{"formula": "wurtzite gallium arsenide", "xc": "DFT-r2SCAN", "cell volume V (Z = 2) [Å³]": 90.98}
{"formula": "ZrTi3N4", "sg": "Cmmm, No. 65", "xc": "DFT-r2SCAN", "unit cell volume [Å³]": 162.7, "number of formula units Z": 2}
{"formula": "SbGa2AlP4", "sg": "C2, No. 5", "xc": "DFT-r2SCAN", "unit cell volume (16 atoms) [Å³]": 342.1}
{"formula": "Ru2IrO6", "sg": "P42/mnm, No. 136", "xc": "DFT-r2SCAN", "cell volume V [Å³]": 189.2, "number of formula units Z": 2}
{"formula": "Al5BSb6", "sg": "P3m1", "xc": "DFT (LDA)", "unit-cell volume (Z = 1) [Å³]": 318.5}
{"formula": "NbNiSi", "sg": "Pnma", "xc": "DFT-r2SCAN", "unit cell volume (Z = 4) [Å³]": 160.5}
{"formula": "BaMnO3 (barium manganite)", "sg": "P63mc, No. 186", "xc": "LAK", "volume of the unit cell [Å³]": 140.4, "number of formula units Z": 2, "volume per atom [Å³]": 14.04}
{"formula": "BaCd2Bi2", "sg": "Pnma, No. 62", "xc": "DFT-r2SCAN", "unit cell volume [Å³]": 676.2, "number of formula units Z": 4, "volume per atom [Å³]": 33.81}
{"formula": "Th5Ge4As", "sg": "I4/m, No. 87", "xc": "DFT-r2SCAN", "unit cell volume (Z = 2) [Å³]": 562.6}
{"formula": "Ba3Mg4Zn2Sb6", "sg": "P31m, No. 157", "xc": "PET-MAD-S 1.6 (machine-learned potential)", "cell volume (Z = 1) [Å³]": 469.2, "volume per atom [Å³]": 31.28}
{"formula": "TiSn2O4", "sg": "P42/mbc, No. 135", "xc": "DFT-HSE06", "unit-cell volume (Z = 4) [Å³]": 431.2, "volume per atom [Å³]": 15.40}
{"formula": "LiVS3", "sg": "Cm", "xc": "PET-MAD-S 1.6 (machine-learned potential)", "unit cell volume [Å³]": 228.1, "number of formula units Z": 2}